formula, space group, method, result
C₁₄H₈Cl₄K₂O₅, #15, r2SCAN+rVV10, stiffness matrix element C11 38.6 GPa; stiffness matrix element C12 16.8 GPa; stiffness matrix element C13 12.1 GPa; stiffness matrix element C22 16.5 GPa; stiffness matrix element C23 17.0 GPa; stiffness matrix element C33 29.1 GPa
Mg5Ag, R32, DFT-r2SCAN, absorption cross section per unit volume of a small sphere in water from 400 to 700 nm 5.3 μm²/μm³; absorption cross section per unit volume of a small sphere in water from 700 to 1350 nm 1.8 μm²/μm³